Computed values

Formula & Symmetry & Method & E above hull [meV atom⁻¹] & Cohesive energy [eV/atom] & Total density of states (TDOS) at EF [per eV per atom] & Sommerfeld constant without mass enhancement [mJ/(mol K²)] & Theoretical density [g cm⁻³] \\
\hline
Y2ScAgN & P4/mmm, #123 & r2SCAN & 74 & 4.92 & 0.46 & 5.45 & 5.61 \\